Compound; Symmetry; Theory; Remark; Depth of the valence band maximum below the vacuum level from DD-RSH-CAM [eV]; Surface electron affinity χ calculated with DD-RSH-CAM [eV]
(110)-oriented tetragonal N₁₁Pr₃Si₆ surface; P4bm, tetragonal; DD-RSH-CAM, as a correction to r2SCAN+rVV10; 4f levels left out; 4.24; -0.41